At the r2SCAN+rVV10 with HSE06 band edges level, the tetragonal AgAlSe₂(101)/triclinic Nb₂Se₉(001) interface shows a valence band step from the substrate to the film of -0.263 eV and a conduction band step from the substrate to the film of 0.561 eV.

According to r2SCAN+rVV10 with HSE06 band edges, the TiO₂(110) (P4₂/mnm)/cubic InP(110) interface has a valence band step from the substrate to the film of -1.67 eV and a conduction band step from the substrate to the film of 0.32 eV.

According to r2SCAN+rVV10 with dielectric-dependent hybrid r2SCAN band edges, the tetragonal AlGaAs₂(100) [zincblende (110)]/cubic GaP(110) interface (remark: not checked against measurements) has a valence band step from the substrate to the film of 0.28 eV and a conduction band step from the substrate to the film of -0.17 eV.

At the r2SCAN+rVV10 with HSE06 band edges level, the rhombohedral LiCoO₂(101̄4)/cubic CdTe(110) interface shows a valence band step from the substrate to the film of -1.08 eV and a conduction band step from the substrate to the film of 1.88 eV.